Simulation summary

amorphous Al–Si–La–O (21.1 at.% Al, 11.3 at.% Si, 5.3 at.% La and 62.3 at.% O) by r2SCAN+rVV10 (remark: a learned potential made the glass) → Cahill-Watson-Pohl minimum thermal conductivity at room temperature 1.1 W/mK, glass-limit thermal conductivity from Cahill's formula for T ≫ ΘD 1.3 W/mK, longitudinal speed of sound 6.24 km s⁻¹, transverse sound velocity 3.35 km s⁻¹
AgInS2 [R-3m] by r²SCAN → per cent change in a-axis length for a unit-cell volume change of 1 per cent 0.29, percentage lattice strain Δc/c at 1% volume dilatation 0.43
(11-22) Cs2Pb2(CO3)TeF2 surface [P-6m2, no. 187] by r²SCAN (remark: about 0.7 eV less on a face of like energy) → surface semi-local DFT ionization potential (IP) 3.93 eV, depth of the conduction band minimum below the vacuum level in semilocal DFT 2.25 eV
TlLaTe4 [P4/nbm, no. 125] by HSE → calculated band gap 0.8 eV
Ca2WN3 [P-1] by HSE → high-frequency dielectric constant ε∞ 5.65, refraction index 2.38, optical anisotropy Δn 0.298, normal-incidence reflectance below the band gap 0.166, electronic polarisability 13.3 Å³ per formula unit
Ca2ZrPt3Ge4 [P-4m2, no. 115] by r²SCAN → (ρλ)_max (worst transport axis) 68.6 ×10⁻¹⁶ Ω m²
LiNbO3-type ZnSnO3 by r²SCAN → gravimetric heat capacity (T = 300 K) 0.424 J g⁻¹ K⁻¹
MgCd2Be2Te5 [I-4m2, no. 119] by r²SCAN → lowest Γ-point phonon frequency excluding acoustic modes (imaginary reported as negative) 31.45 1/cm, mean electronic dielectric constant ε∞ 6.719, n∞ (orientational average) 2.592
Hg2GeSe4 [I-4] by r2SCAN+SOC (remark: The undoped crystal's own electrons and holes change the coefficient by 10 μV/K or more up to 10¹⁹ per cm³ at 900 K, and the second set's often at heavier doping and lower temperature too. Those values hang on the gap, and on giving electrons and holes the same relaxation time. r2SCAN usually makes a gap too narrow. HSE06 gives these bands a gap of 1.14 eV) → thermoelectric power of the undoped crystal at 600 K with density-of-states scattering -578 μV/K, thermoelectric power of the undoped crystal at 900 K with density-of-states scattering -371 μV/K
Al3O3(PO4) [R3m, no. 160] by r²SCAN → ΔE vs. competing phases 18 meV per atom
MgS [R3m, no. 160], n-type conduction by HSE06+SOC → maximum power factor divided by relaxation time at room temperature 2.1 ×10¹⁰ W/(m K² s), maximum power factor divided by relaxation time at 600 K 6.0 ×10¹⁰ W/(m K² s), maximum power factor divided by relaxation time at 900 K 11 ×10¹⁰ W/(m K² s)
hexagonal NiSe [P63/mmc, no. 194] by GW (G₀W₀@HSE06) → calculated band gap 1.3 eV
PbSO4 [Pnma, no. 62] by r²SCAN → calculated density 5.75 g/cm3; vs measured: density 6.2 g/cm³ (298 K)
Ta2AlC MAX phase, antimony-for-tantalum substitution (SbTa), 1 of 16 replaced by PET-MAD-S 1.6 (machine-learned potential) → energy of substitution 4.6 eV
SrNi2F6 [P-31m] by r2SCAN+U → Pugh ratio (K/G) 2.74, speed of sound (longitudinal) 5.26 km s⁻¹, transverse acoustic velocity 2.61 km s⁻¹, mean acoustic wave velocity 2.93 km s⁻¹, Debye temperature 363 K, minimum lattice contribution to the thermal conductivity 1.0 W/mK
Hg6SSe5 [P3m1], on the lattice of Cd6SSe5 by r²SCAN → mean nearest-neighbour distance 2.627 Å, average distance from the Hg site to its 4 nearest neighbors 2.639 Å
C32H22Cl2N2O4Pd [P-1, no. 2] by r2SCAN+SOC → valence-band spin splitting 0.00 meV, k-linear spin-splitting coefficient of the valence band 0.00 eV Å, SOC-induced conduction-band spin splitting 0.00 meV, spin-splitting strength α in the conduction band 0.00 eV Å
I-42d CuGaSe2(101) on I4/mmm Ba2ZnN2(110) by r2SCAN+rVV10 → ideal work of separation (W_sep) 1.34 J/m2, closest atomic contact across the interface 1.90 Å, interface dipole Δ 2.69 eV
Cs2LiGaAs2 [Ibam, no. 72] by r2SCAN+SOC → valence-band spin splitting 0.00 meV, k-linear spin-splitting coefficient of the valence band 0.00 eV Å, SOC-induced conduction-band spin splitting 0.00 meV, spin-splitting strength α in the conduction band 0.00 eV Å
MgPt2O6 [P-31m] by r²SCAN → perceptual lightness L* 48, CIELAB red-green coordinate a* -4, yellowness (b*) -6, C* 7
YIn [Cmcm, no. 63] by r²SCAN → formation enthalpy -0.6 eV per atom
Bi3In5S12 [C2/m, no. 12], fluorine-for-sulfur substitution (FS), 4i site, fractional coordinates 0.19, 0, 0.35, growth regime where this defect forms most readily by r2SCAN with HSE06 band edges → defect formation energy with EF halfway between the VBM and CBM -0.16 eV
InAl2Sb3 [Cc, no. 9] by r2SCAN and r2SCAN+rVV10 (remark: signs depend on the cell's orientation) → ionic Pockels coefficient r33 0.64 pm/V, ionic Pockels coefficient r21 0.43 pm/V, ionic Pockels coefficient r62 0.50 pm/V, ionic Pockels coefficient r11 -0.53 pm/V, ionic Pockels coefficient r23 -0.31 pm/V, ionic Pockels coefficient r42 -0.37 pm/V
Sr4N2Se [Cmcm] by r²SCAN → rms displacement of Se along the a axis at 298 K 0.093 Å, square root of the b-axis mean-square displacement of Se at 298 K 0.110 Å, r.m.s. amplitude of thermal vibration of Se along the c-axis at T = 298 K 0.116 Å